{"compound": "Ni14GaSn", "space_group": "P4/mmm", "method": "r²SCAN", "average Bader volume per Ni atom [Å3]": 11.0, "average Bader volume per Ga atom [Å3]": 11.4, "average Bader volume per Sn atom [Å3]": 14.2}
{"compound": "Co2Pd", "space_group": "I4/mmm", "method": "r²SCAN", "average Bader volume per Co atom [Å3]": 10.9, "average Bader volume per Pd atom [Å3]": 15.9}
{"compound": "BaSrCuGeSi2", "space_group": "Fmmm", "method": "r²SCAN", "average Bader volume per Ba atom [Å3]": 27.0, "average Bader volume per Sr atom [Å3]": 20.2, "average Bader volume per Cu atom [Å3]": 20.2, "average Bader volume per Ge atom [Å3]": 27.8, "average Bader volume per Si atom [Å3]": 25.7}
{"compound": "CuTiS3", "space_group": "Pnma", "method": "r²SCAN", "average Bader volume per Cu atom [Å3]": 12.4, "average Bader volume per Ti atom [Å3]": 8.8, "average Bader volume per S atom [Å3]": 24.8}
{"compound": "Sc4ZrIr5", "space_group": "P4/mmm", "method": "r²SCAN", "average Bader volume per Sc atom [Å3]": 9.5, "average Bader volume per Zr atom [Å3]": 12.3, "average Bader volume per Ir atom [Å3]": 23.6}
{"compound": "CoPd2Cu", "space_group": "R-3m", "method": "r²SCAN", "average Bader volume per Co atom [Å3]": 11.4, "average Bader volume per Pd atom [Å3]": 15.0, "average Bader volume per Cu atom [Å3]": 11.8}
{"compound": "C9H10N4O3", "space_group": "P-1", "method": "r²SCAN+rVV10", "average Bader volume per C atom [Å3]": 9.1, "average Bader volume per H atom [Å3]": 4.5, "average Bader volume per O atom [Å3]": 16.1, "average Bader volume per N atom [Å3]": 13.5}
{"compound": "Ca6CuGa5", "space_group": "Cmmm", "method": "r²SCAN", "average Bader volume per Ca atom [Å3]": 14.8, "average Bader volume per Cu atom [Å3]": 29.9, "average Bader volume per Ga atom [Å3]": 33.7}
{"compound": "FeAs2", "space_group": "Pnnm", "method": "r²SCAN", "average Bader volume per Fe atom [Å3]": 10.7, "average Bader volume per As atom [Å3]": 17.1}
{"compound": "AgCrHfS4", "space_group": "P2", "method": "r²SCAN", "average Bader volume per Ag atom [Å3]": 19.2, "average Bader volume per Cr atom [Å3]": 9.7, "average Bader volume per Hf atom [Å3]": 12.0, "average Bader volume per S atom [Å3]": 25.6}
{"compound": "AuInSn", "space_group": "P-1", "method": "r²SCAN", "average Bader volume per Au atom [Å3]": 24.5, "average Bader volume per In atom [Å3]": 22.4, "average Bader volume per Sn atom [Å3]": 24.6}
{"compound": "NbMnNi", "space_group": "Imma", "method": "r²SCAN", "average Bader volume per Nb atom [Å3]": 15.3, "average Bader volume per Mn atom [Å3]": 12.3, "average Bader volume per Ni atom [Å3]": 13.4}
{"compound": "RbAgBiCl6", "space_group": "C2", "method": "r²SCAN+rVV10", "average Bader volume per Rb atom [Å3]": 29.1, "average Bader volume per Ag atom [Å3]": 17.1, "average Bader volume per Bi atom [Å3]": 20.6, "average Bader volume per Cl atom [Å3]": 34.6}
{"compound": "Ba3(BO3)(PO4)", "space_group": "P63mc", "method": "r²SCAN", "average Bader volume per Ba atom [Å3]": 24.0, "average Bader volume per B atom [Å3]": 1.8, "average Bader volume per P atom [Å3]": 2.8, "average Bader volume per O atom [Å3]": 16.3}
{"compound": "MgPd2In2", "space_group": "P4/mbm", "method": "r²SCAN", "average Bader volume per Mg atom [Å3]": 7.2, "average Bader volume per Pd atom [Å3]": 22.7, "average Bader volume per In atom [Å3]": 20.2}
{"compound": "MgCuAl", "space_group": "Amm2", "method": "r²SCAN", "average Bader volume per Mg atom [Å3]": 6.3, "average Bader volume per Cu atom [Å3]": 23.1, "average Bader volume per Al atom [Å3]": 17.8}